DFT results

1. ScAu5 (F-43m): MS1 cell volume 436.9 Å³, number of atoms in the cell 24, volume per atom 18.20 Å³
2. In2SbP (P-4m2, no. 115): MACE-MPA-0+D3(BJ) (machine-learned potential) cell volume 120.4 Å³, number of formula units Z 1
3. Fe2SiGe (P4/mmm): hybrid DFT (HSE06) unit cell volume (4 atoms) 42.69 Å³
4. Nb2ScNaO6 (P4/mmm, no. 123): DFT-PBE unit cell volume (Z = 1) 126.2 Å³, volume per atom 12.62 Å³
5. HfMoCN (P4/mmm, no. 123): MS2 unit cell volume 44.10 Å³, number of formula units Z 1
6. Ca6Li2NaN3Te3 (C2/m, no. 12): hybrid DFT (HSE06) volume of the unit cell (30 atoms) 627.2 Å³
7. Al3Cu (C2/m, no. 12): PET-OMAD-S (machine-learned potential) conventional cell volume 117.7 Å³, number of atoms in the cell 8
8. Ta2SrBa3S9 (P-3m1, no. 164): r2SCAN+D3(BJ)-ATM conventional cell volume 402.8 Å³, number of formula units Z 1, volume per atom 26.85 Å³
9. In2Mg4CuAgS8 (Pm, no. 6): DFT (r2SCAN) unit-cell volume (16 atoms) 363.7 Å³
10. Co2TaTi (P4/mmm, no. 123): DFT (r2SCAN) unit cell volume 52.96 Å³, number of formula units Z 1
11. ZrGeSi2O8 (C2/m, no. 12): DFT-PBEsol conventional cell volume 226.2 Å³, number of atoms in the cell 24
12. α-Ta2C (P-3m1, no. 164): r2SCAN+D4 unit cell volume (Z = 1) 41.25 Å³